First-principles data

- NbSiSb (space group P4/nmm, tetragonal), Sb and Si on each other's sites, charge: 0: DFT-r2SCAN energy to exchange two nearby atoms 1.48 eV
- LaYNi2 (space group Pmc2_1, orthorhombic): DFT-r2SCAN colour CIELAB (L*) 79, colour CIELAB (a*) 0.00, colour CIELAB (b*) 0.00, colour CIELAB (C*) 0.00
- niobium oxide trifluoride (space group P-42_1m, tetragonal): r2SCAN+rVV10 energy above hull 61 meV/atom, cohesive energy 5.68 eV/atom, density 4.16 g/cm³
- tetragonal SnF4 (001)/tetragonal BaMoO4 (001): r2SCAN+rVV10 work of separation 0.47 J/m², shortest distance across 2.75 Å, interface dipole 0.19 eV
- CdSn7(SCN)8F8 (space group Cm, monoclinic): HSE06+D3 magnetic moment 0.00 μB per atom
- PS5Cl (space group P1): r2SCAN+rVV10 mean Bader charge (P) 1.80 e, mean Bader charge (S) -0.25 e, mean Bader charge (Cl) -0.56 e
- a-Hf16.67Si16.67O66.67, Cd(Si) defect: DFT-HSE06 (remark: this method missed its lab check; a learned potential made the glass) standard deviation over sites of the vertical level above valence band (charge -1 to -2) 0.56 eV, standard deviation over sites of the vertical level above valence band (charge -2 to -1) 0.38 eV
- W2Ru3Pt3 (space group P-6m2): DFT-HSE06 calculated band gap 0.00 eV
- largely disordered Tl on a-Al2O3, with 7 interfacial O atoms per nm²: r2SCAN with HSE06 band edges (remark: a learned potential made the glass; doubtful) hole barrier 3.187 eV
- Ba2CaIr (space group Immm, orthorhombic): r2SCAN+rVV10 states at the Fermi level 0.52 per eV per atom
- PbCdUO6 (space group P312, trigonal): DFT-r2SCAN formation energy -2.00 eV per atom
- MgCdSi2As4 (space group I-4): DFT-r2SCAN surface energy of the lowest termination of the easiest face 0.64 J/m²